Simulation summary

Calculations on monoclinic LiBePdBr$_5$ (space group P2$_1$/m) with r2SCAN, of the electrons alone, at long wavelengths yield an optical birefringence of 0.479 and a refractive index (RI) of 2.009.
Calculations on tetragonal NaBe$_4$AlP$_4$ (space group I-4m2) with r2SCAN, of the electrons alone, at long wavelengths yield an optical birefringence of 0.212 and a refractive index (RI) of 2.809.
With r2SCAN, of the electrons alone, at long wavelengths, we obtain for tetragonal NaLiZnTe$_2$ (space group I-4m2) an optical birefringence of 0.044 and a refractive index (RI) of 2.466.
Calculations on rhombohedral LiAl(BF$_4$)F$_3$ (space group R3) with r2SCAN, of the electrons alone, at long wavelengths yield an optical birefringence of 0.011 and a refractive index (RI) of 1.304.
Calculations on YB3O6 (space group Pca21) with r2SCAN, of the electrons alone, at long wavelengths yield an optical birefringence of 0.033 and a refractive index (RI) of 1.840.
Calculations on Cs2K8U5O20 (space group I4/mmm) with r2SCAN, of the electrons alone, at long wavelengths yield an optical birefringence of 0.232 and a refractive index (RI) of 1.905.
With HSE06, of the electrons alone, at long wavelengths, we obtain for K2ZrAs2O6 (space group R-3m) an optical birefringence of 0.267 and a refractive index (RI) of 1.815.
With HSE06, of the electrons alone, at long wavelengths, we obtain for cubic BaPbSi$_2$O$_6$ (space group Fm-3m) an optical birefringence of 0.000 and a refractive index (RI) of 2.170.
Calculations on LiLuO2 (space group R-3m) with HSE06, of the electrons alone, at long wavelengths yield an optical birefringence of 0.178 and a refractive index (RI) of 1.872.
Calculations on tetragonal LiBeBr$_3$ (space group P4$_2$/mnm) with r2SCAN, of the electrons alone, at long wavelengths yield an optical birefringence of 0.045 and a refractive index (RI) of 1.690.
Calculations on monoclinic ZrNb$_2$O$_6$F$_2$ (space group Cm) with r2SCAN, of the electrons alone, at long wavelengths yield an optical birefringence of 0.479 and a refractive index (RI) of 2.138.
Calculations on orthorhombic Li$_2$PdS$_2$ (space group Immm) with r2SCAN, of the electrons alone, at long wavelengths yield an optical birefringence of 1.184 and a refractive index (RI) of 2.593.
With HSE06, of the electrons alone, at long wavelengths, we obtain for Rb₂NaSc(BO₃)₂ (space group #164) an optical birefringence of 0.109 and a refractive index (RI) of 1.698.
Calculations on tetragonal LaTeCl (space group P4/nmm) with r2SCAN, of the electrons alone yield an optical birefringence of 0.236 and a refractive index (RI) of 2.733.
With r2SCAN, of the electrons alone, at long wavelengths, we obtain for rhombohedral NaAu$_3$S$_2$ (space group R-3m) an optical birefringence of 0.439.
With r2SCAN, of the electrons alone, at long wavelengths, we obtain for tetragonal KNaSe (space group P4/nmm) an optical birefringence of 0.002 and a refractive index (RI) of 1.881.